## Ti3Cr3SbAs2 (P-62m)
DFT-r2SCAN results
volume of the conventional unit cell (9 atoms): 146.6 Å³